Computed values

orthorhombic Sc2O2S (scandium oxysulfide) (Immm, No. 71); DFT (r2SCAN); computed band gap 3.0 eV
orthorhombic CrFe2B4 (Immm, No. 71); DFT (r2SCAN); unscreened free-carrier plasma energy ħω_p 2.90 eV; minimum unscreened plasma energy over polarizations 2.25 eV; ħω of the lowest plasmon 23.94 eV; solar energy absorption of an opaque layer 47 %; daylight transmission at 10 nm thickness 25 %; hyperbolic window width 0.00 eV
YSi2 (P6/mmm), at 300 K; DFT (r2SCAN); cubic anharmonic force as a percentage of the harmonic force at classical thermal displacements 24; percentage share of four-phonon interactions in the scattering of heat-conducting phonons 4; off-diagonal contribution to lattice thermal conductivity in percent 5
hexagonal CsNpO2(CO3) (P63/mmc, No. 194); r2SCAN+U; absolute value of the spin moment μS at the Np site (SOC included) 1.50 Bohr magnetons; total spin moment M_spin with spin–orbit coupling (SOC) 1.94 μB per formula unit
BaTiO3 (Amm2), Nb on Ti's site; DD-RSH-CAM (remark: further charges may be stable; By its imaginary polar vibration the perfect crystal would distort at 0 K, and these numbers are for the undistorted form); zero-phonon line for hole capture in charge state 0 3.50 eV; lattice relaxation energy for hole capture by the 0 charge state 1.17 eV; average phonon energy ⟨ħω⟩ for hole trapping at a defect of charge 0 79 meV; HR factor S, lower limit (h⁺ capture, charge state 0) 14.7; classical NMP hole-capture barrier (initial charge state 0) 1.16 eV; photoluminescence peak energy for radiative recombination of a valence-band hole with the defect in charge state 0 2.33 eV
crystalline V in contact with a-Al2O3, with 4.5 interfacial O atoms per nm²; r2SCAN with HSE06 band edges (remark: a learned potential made the glass; doubtful); EF − Ev at the interface 4.254 eV
trigonal BaSrIr2O6 (P3m1, No. 156); mBEEF; mean atomic volume 15 Å³ per atom
orthorhombic PbHgZn2Te4 (Pmm2, No. 25); DFT (r2SCAN); unit-cell edge length a 4.496 angstrom; unit-cell parameter b 9.128 angstrom; c 6.722 angstrom